Calculated properties

With r²SCAN+U, we obtain for monoclinic SFWO a zz component of the W electric-field-gradient tensor in its principal axis system of 6.04 ×10²¹ V/m² and a quadrupole asymmetry parameter for tungsten of 0.39.
Calculations on Sc$_{4}$Ni$_{3}$Ga (R$\bar{3}$m, #166) with DFT (r2SCAN) yield a zz component of the Ga electric-field-gradient tensor in its principal axis system of -1.42 ×10²¹ V/m², a quadrupole asymmetry parameter for gallium of 0.00, a Ga quadrupolar coupling magnitude of 5.88 MHz and a highest Ga NQR frequency of 2.94 MHz.
With r²SCAN+rVV10, we obtain for Tl2TcI2Br4 (C2/m) a zz component of the Tl electric-field-gradient tensor in its principal axis system of 1.02 ×10²¹ V/m², a quadrupole asymmetry parameter for thallium of 0.15, a zz component of the Tc electric-field-gradient tensor in its principal axis system of 3.20 ×10²¹ V/m², a quadrupole asymmetry parameter for technetium of 0.02, a Tc quadrupolar coupling magnitude of 9.99 MHz and a highest Tc NQR frequency of 1.67 MHz.
With DFT (r2SCAN), we obtain for Ba3Ni4In4 (I-43m) a zz component of the Ba electric-field-gradient tensor in its principal axis system of -17.3 ×10²¹ V/m², a quadrupole asymmetry parameter for barium of 0.00, a Ba quadrupolar coupling magnitude of 98.5 MHz, a highest Ba NQR frequency of 49.2 MHz, a zz component of the Ni electric-field-gradient tensor in its principal axis system of -0.39 ×10²¹ V/m² and a quadrupole asymmetry parameter for nickel of 0.00.